| crystal | space group | method | result |
|---|---|---|---|
| Al13Ta3O21 | P-3 | DFT (r2SCAN) | volume of the conventional unit cell 677.8 Å³; number of formula units Z 2 |
| CsInCl3 | R-3 | DFT (PBEsol) | cell volume V (hexagonal axes) 958.4 Å³; number of atoms in the cell 30; volume per atom 31.95 Å³ |
| MnTe | P21/m | r2SCAN+rVV10 | unit cell volume 586.8 Å³; number of formula units Z 10; volume per atom 29.34 Å³ |
| Ni3Cd | I4/mmm | PET-OMat-S (machine-learned potential) | unit cell volume 103.1 Å³; number of atoms in the cell 8 |
| ordered SrPdSb0.25As0.75 | Imm2 | hybrid DFT (HSE06) | conventional cell volume (24 atoms) 593.3 Å³ |
| Fe2CoGe | P4/mmm | DFT-LDA | unit-cell volume (4 atoms) 44.04 Å³ |
| cotunnite-type SnCl2 | Pnma | r2SCAN+rVV10 | unit cell volume 314.3 Å³; number of formula units Z 4 |
| BaCeMoN4 | P21/m | DFT (r2SCAN) | unit-cell volume 256.1 Å³; number of formula units Z 2 |
| ZrS2 | P21/c | DFT (PBEsol) | unit cell volume 238.4 Å³; number of formula units Z 4 |
| 1T-GeS2 | - | r2SCAN+rVV10 | cell volume V 59.46 Å³; number of atoms in the cell 3 |
| Mo3Zn2N | P4132 | r2SCAN+rVV10 | unit-cell volume 308.2 Å³; number of formula units Z 4; volume per atom 12.84 Å³ |
| K2AuMnF6 | Fm-3m | MACE-MPA-0 (machine-learned potential) | cell volume 669.1 Å³; number of formula units Z 4; volume per atom 16.73 Å³ |
| Zr6NiSe2 | P-62m | optPBE-vdW | unit cell volume (9 atoms) 178.0 Å³ |
| LiCeCuP2 | P3m1 | DFT (r2SCAN) | unit cell volume (5 atoms) 90.65 Å³ |
| ZrNbAlGa3 | R3m | PET-MAD-S 1.6 (machine-learned potential) | volume of the conventional unit cell (hexagonal axes, Z = 3) 289.4 Å³; volume per atom 16.08 Å³ |
| Y2Zn3Sn | Fmmm | DFT (r2SCAN) | unit cell volume (Z = 8) 1023 Å³; volume per atom 21.31 Å³ |
| Ni3Sb | P63/mmc | DFT (PBEsol) | unit cell volume 99.55 Å³; number of atoms in the cell 8 |
| Ta6PtSn | Pm-3 | DFT (r2SCAN) | volume of the unit cell 143.0 Å³; number of formula units Z 1 |
| Ga7N3Sb4 | R3 | DFT (PBEsol) | unit cell volume (hexagonal axes, Z = 3) 811.3 Å³; volume per atom 19.32 Å³ |
| CaLiSi | P4/nmm | DFT (PBEsol) | unit cell volume 128.9 Å³; number of atoms in the cell 6 |
| Mg2SeS | Fmm2 | HSEsol | cell volume 964.9 Å³; number of formula units Z 8 |
| LaSe2 | P21/c | r2SCAN+rVV10 | unit cell volume 311.5 Å³; number of formula units Z 4 |
| PdTiMoS6 | Cm | PBE+D3(BJ) | unit cell volume 315.5 Å³; number of formula units Z 2; volume per atom 17.53 Å³ |
| C6H14O | C2/m | r2SCAN+rVV10 | unit-cell volume (84 atoms) 639.2 Å³ |